hybrid DFT (HSE06) gives an As antisite on the Ga site (As_Ga) in Ga8SbAs7 (F-43m) (Wyck. 16e, frac. coords [0.13, 0.13, 0.13]) (remark: further charges may be stable) a zero phonon line (electron capture at charge +2) of 0.55 eV, a relaxation energy (electron capture at charge +2) of 0.19 eV, a mean phonon energy (electron capture at charge +2) of 22 meV, a lower bound on the Huang Rhys factor (electron capture at charge +2) of 8.3, a classical barrier to nonradiative capture (electron capture at charge +2) of 0.18 eV and an emission peak if radiative (electron capture at charge +2) of 0.36 eV. DFT (r2SCAN) predicts that La2SnO5 (Pbam) has an electronic permittivity of 4.76, an ionic permittivity of 16.6, a refractive index of 2.18, a birefringence of 0.125, a reflectance below the gap of 0.138 and an electronic polarisability of 14.5 Å³ per formula unit. DFT (r2SCAN) gives HfZr3Sb4 (P3m1) a resistivity times mean free path along worst axis of 43.4 ×10⁻¹⁶ Ω m². r²SCAN with the coupling to phonons gives Ti4GaC3 (P63/mmc) a Sommerfeld coefficient γ in r2SCAN, with any correction for spin-orbit coupling of 4.79 mJ/(mol K²). r²SCAN+rVV10 predicts that YPO4·2H2O (C2/c) has a rms displacement at 298 K (Y, a) of 0.068 Å, a rms displacement at 298 K (Y, b) of 0.080 Å, a rms displacement at 298 K (Y, c) of 0.076 Å, a rms displacement at 298 K (H, a) of 0.185 Å, a rms displacement at 298 K (H, b) of 0.146 Å and a rms displacement at 298 K (H, c) of 0.152 Å. DFT (r2SCAN) predicts that Ti3SiC2 in contact with GaSb (100) has an interface energy of -0.63 J/m². the study of doping limits (r²SCAN+rVV10, against HSE06's band edges) gives SrCaSn (Pnma) a p-type doping limit above the valence-band top of -0.68 eV and a n-type doping limit below the conduction-band bottom of -0.78 eV. HISS+SOC gives Ta4ReWMn2 (Pmm2) a density of states within about 0.4 eV of the Fermi level of 0.322 states/eV per atom. r²SCAN+rVV10 with HSE06 band edges predicts that a Te-site vacancy (V_Te) in MgCdTe2 (P3m1) (1a (0, 0, 0.63)) (remark: further charges may be stable) has a transition level above valence band (+2/0) of 0.97 eV, a transition level below conduction band (+2/0) of 1.25 eV, a transition level above valence band (0/-2) of 2.01 eV and a transition level below conduction band (0/-2) of 0.22 eV. DFT (r2SCAN) gives TiFeZn (I4mm) a mean spins within spheres (Fe) of 2.33 μB. r²SCAN+rVV10 predicts that InPSe2S2 (P1) has an electron density of states mass of 1.1 m_e, an effective density of conduction states at 300 K of 3e+19 per cm³, a distance to the next conduction band of 0.56 eV, a hole mass of 0.91 m_e, a hole density of states mass of 1.3 m_e and an effective density of valence states at 300 K of 3.9e+19 per cm³. DFT (r2SCAN) gives Ho2In (P63/mmc) a net moment without 4f moments of 0.76 μB per formula unit, a magnetisation without 4f moments of 0.11 T and a spin polarisation at Fermi level percent without 4f moments of 60. DFT (r2SCAN) gives Cs3(B12H12)At (R-3m) an electron density of states mass of 0.39 m_e, an effective density of conduction states at 300 K of 6.2e+18 per cm³, a distance to the next conduction band of 0.55 eV, a hole mass of 1.6 m_e, a hole density of states mass of 8.2 m_e and an effective density of valence states at 300 K of 5.9e+20 per cm³. r²SCAN+rVV10 gives cubic BaMoO3 (111) on hexagonal Cd (0001) a work of separation of 1.25 J/m², a shortest distance across of 2.95 Å and a contact potential of -0.162 eV. r²SCAN+U+rVV10 gives NaCuPuCl6 (P-31c) an energy above hull of 43 meV/atom, a density of 4.06 g/cm³ and a formation energy with spin-orbit coupling of -1.763 eV/atom. r²SCAN+U gives K2UO2(C2O4)(SO4)·3H2O (P-1) an electron density of states mass of 36 m_e, an effective density of conduction states at 300 K of 5.4e+21 per cm³, a distance to the next conduction band of 0.00 eV, a hole mass of 14 m_e, a hole density of states mass of 8.5 m_e and an effective density of valence states at 300 K of 6.2e+20 per cm³. DFT (r2SCAN) predicts that MgWIr2 (P4/mmm) has a unscreened plasma energy of free electrons of 6.89 eV, a least unscreened plasma energy over polarisations of 6.65 eV, a plasmonic quality −ε1/ε2 at 633 nm of 0.06, a sunlight absorbed by an opaque piece of 38 %, a daylight through a 10 nm film of 18 % and a width of hyperbolic range of 0.00 eV. DFT (r2SCAN) predicts that YScIrO6 (P-31c) has a mean on site force constant (Y) of 160 N/m, a mean on site force constant (Sc) of 227 N/m, a mean on site force constant (Ir) of 747 N/m and a mean on site force constant (O) of 207 N/m. r²SCAN+U shifted to the HSE06 gap predicts that BaV13O18 (P1) has a theoretical onset above band gap of 0.07 eV, an onset of direct absorption at 10 per μm of 1.63 eV, a direct absorption at 589 nm of 40 per μm and an efficiency of an ideal solar cell 0.5 μm thick by direct absorption of 30.9 %. DFT (r2SCAN) predicts that TiPd9In2 (P4/mmm) has a quadrupole coupling size (In) of 18.7 MHz and a highest NQR line (In) of 3.11 MHz. DFT-PBEsol predicts that Co8InSiAl6 (Fmmm) (ferromagnetically ordered) has a formation energy of -0.5 eV per atom. r²SCAN+rVV10 predicts that GeAsS (Pnna) (at a temperature of 300 K) has a cubic forces at classical thermal displacements percent of harmonic of 15, a four phonon percent of heat carrying phonons scattering of 9 and a tunnelling percent of conductivity of 2. hybrid DFT (HSE06) gives Fr2NaAlH6 (Fm-3m) a theoretical least direct gap of 3.23 eV, a theoretical band gap with spin-orbit coupling of 2.87 eV and a theoretical least direct gap with spin-orbit coupling of 3.23 eV. DFT (r2SCAN) gives the (1 0 -2) surface of SrP7 (P21/c) (top layer Sr, then P) a surface energy of 0.4 J/m². WC predicts that AgCu2Br4 (P-42m) has a density of states within about 0.4 eV of the Fermi level of 0.919 states/eV per atom. DFT (r2SCAN) predicts that La3CuAl2O9 (P-3m1) has an energy above hull of 45 meV/atom, a cohesive energy of 6.35 eV/atom and a density of 6.78 g/cm³. DFT (r2SCAN) predicts that LaCu2In2 (I4/mmm) has a states at the Fermi level per eV per atom of its element (La 5d) of 0.97, a states at the Fermi level per eV per atom of its element (La 4f) of 0.085, a states at the Fermi level per eV per atom of its element (Cu 3d) of 0.12, a states at the Fermi level per eV per atom of its element (In 5s) of 0.037 and a states at the Fermi level per eV per atom of its element (In 5p) of 0.49. hybrid DFT (HSE06) predicts that the Mg–H complex (Mg_B–H_i) in c-boron nitride has a transition level above valence band (+1/0) of 0.02 eV, a transition level below conduction band (+1/0) of 5.78 eV, a transition level above valence band (0/-2) of 4.79 eV and a transition level below conduction band (0/-2) of 1.00 eV. DFT (r2SCAN) gives Sc4GaSnN (Cmcm) an absorption of a small sphere in water (400 to 700 nm) of 16 μm²/μm³ and an absorption of a small sphere in water (700 to 1350 nm) of 4.4 μm²/μm³. DFT (r2SCAN) gives Ca2AgSi (Fm-3m) a mean interband ε2 from 800 to 2500 nm of 17. hybrid DFT (HSE06) predicts that the Sr–H complex (Sr_La–H_i) in hexagonal lanthanum(III) oxide has a metastable transition level above valence band (0/-1) of 5.20 eV, a metastable transition level below conduction band (0/-1) of 0.10 eV, a metastable transition level above valence band (-1/-2) of 1.83 eV and a metastable transition level below conduction band (-1/-2) of 3.48 eV. DFT (r2SCAN) predicts that Ti6O2N (Pnnm) has a volume of 12 Å³ per atom.